At the r2SCAN level, HfNi7 (Fm-3m, No. 225) shows a cell volume (Z = 4) of 372.2 Å³. At the r2SCAN+rVV10 level, AgAlTe4Zn2 (I-42m, No. 121) shows a unit cell volume (16 atoms) of 466.6 Å³ and a volume per atom of 29.16 Å³. According to rVV10, O11Ta2W2 (R-3m, No. 166) has a unit cell volume (hexagonal axes) of 713.8 Å³ and a number of atoms in the cell of 45. At the r2SCAN+U level, O6Sc3V (R-3, No. 148) shows a unit cell volume (hexagonal axes, Z = 6) of 690.0 Å³ and a volume per atom of 11.50 Å³. At the r2SCAN level, As7Cd12Te2 (C2/m, No. 12) shows a unit cell volume of 1169 Å³ and a number of atoms in the cell of 42. At the r2SCAN level, HfTa4C3 (R-3m) shows a volume of the conventional unit cell (hexagonal axes, 24 atoms) of 323.3 Å³ and a volume per atom of 13.47 Å³. At the vdW-DF2 level, Ge2In4La2Ni (I4/mmm, No. 139) shows a unit cell volume of 489.5 Å³ and a number of formula units Z of 2. At the PBEsol level, Mg4Al3GaAs4O4 (P1) shows a cell volume of 265.6 Å³ and a number of formula units Z of 1.